Calculated properties

[PBEsol] CoPdNi2 (R3m), (0001) plane strained biaxially by +2.4%: lowest optical-branch frequency at the BZ center (negative for an imaginary mode) = 83.23 1/cm
[MACE-MPA-0 (machine-learned potential)] LiScIrAs (F-43m): lowest optical-branch frequency at the BZ center (negative for an imaginary mode) = 116.2 1/cm
[PET-OMAD-S (machine-learned potential)] Sb4Se3 (R-3m): lowest optical-branch frequency at the BZ center (negative for an imaginary mode) = 31.61 1/cm
[PBEsol] Li2Ta2Se3S (P3m1): lowest optical-branch frequency at the BZ center (negative for an imaginary mode) = 41.02 1/cm, ⟨ε∞⟩ = 12.40, n∞ (orientational average) = 3.521
[HSE06] Nb3Zn2In (P4/mmm), on the lattice of Hf3Zn2In: lowest optical-branch frequency at the BZ center (negative for an imaginary mode) = 73.88 1/cm
[r²SCAN] CsBr2 (C2/m): lowest optical-branch frequency at the BZ center (negative for an imaginary mode) = 16.84 1/cm
[r²SCAN] Zr2VMo (Fm-3m) (remark: not the ground state): lowest optical-branch frequency at the BZ center (negative for an imaginary mode) = 137.8 1/cm
[PBEsol] Ba2LaTaO6 (Fm-3m): lowest optical-branch frequency at the BZ center (negative for an imaginary mode) = -152.2 1/cm
[PBEsol] SrCa2N2 (P-3m1): lowest optical-branch frequency at the BZ center (negative for an imaginary mode) = 81.29 1/cm, ⟨ε∞⟩ = 6.142, n∞ (orientational average) = 2.478
[r2SCAN+D3(BJ)] Y2WN4 (Fddd), on the lattice of La2WN4: lowest optical-branch frequency at the BZ center (negative for an imaginary mode) = -53.26 1/cm, ⟨ε∞⟩ = 6.036, n∞ (orientational average) = 2.457
[MACE-MPA-0 (machine-learned potential)] TiVW2N4 (Pmm2): lowest optical-branch frequency at the BZ center (negative for an imaginary mode) = 103.2 1/cm
[HSE06] Cs2RbMg3H9 (R-3m), -2% uniaxial strain along [11-20]: lowest optical-branch frequency at the BZ center (negative for an imaginary mode) = 55.71 1/cm
[PET-OMat-S (machine-learned potential)] Nd3BaN (Pm-3m): lowest optical-branch frequency at the BZ center (negative for an imaginary mode) = 32.94 1/cm
[r²SCAN] Ca4YScSe6 (C2/m): lowest optical-branch frequency at the BZ center (negative for an imaginary mode) = 103.2 1/cm
[MACE-MPA-0 (machine-learned potential)] HgPt3Al8 (Pm-3m): lowest optical-branch frequency at the BZ center (negative for an imaginary mode) = 83.89 1/cm
[PET-MAD-S 1.6 (machine-learned potential)] K2CdSiS3Te (Cm): lowest optical-branch frequency at the BZ center (negative for an imaginary mode) = 41.29 1/cm
[r²SCAN] NaClF (I4/mmm): lowest optical-branch frequency at the BZ center (negative for an imaginary mode) = 59.57 1/cm, ⟨ε∞⟩ = 2.461, n∞ (orientational average) = 1.569, birefringence Δn (ne − no) = 0.360
[MACE-MPA-0 (machine-learned potential)] In4BiSb3 (I4mm), at 0.5 GPa: lowest optical-branch frequency at the BZ center (negative for an imaginary mode) = 32.88 1/cm
[MACE-MPA-0+D3(BJ) (machine-learned potential)] Mg2BrI3 (Pm), -1.5% strain applied along the [010] axis: lowest optical-branch frequency at the BZ center (negative for an imaginary mode) = 61.68 1/cm
[PBEsol] CsCl-type ruthenium aluminide, +4.5% shear, axes [001] and [110]: lowest optical-branch frequency at the BZ center (negative for an imaginary mode) = 292.2 1/cm
[r²SCAN] NiCu8 (I4/mmm): lowest optical-branch frequency at the BZ center (negative for an imaginary mode) = 152.6 1/cm
[EAM (force field)] Pd5Pt (P4/mmm): lowest optical-branch frequency at the BZ center (negative for an imaginary mode) = 61.38 1/cm
[PBEsol] KVN2 (Fd-3m): lowest optical-branch frequency at the BZ center (negative for an imaginary mode) = -155.0 1/cm, birefringence Δn (ne − no) = 0.000
[r²SCAN] HfPt2Ga (P6_3/mmc): lowest optical-branch frequency at the BZ center (negative for an imaginary mode) = 61.85 1/cm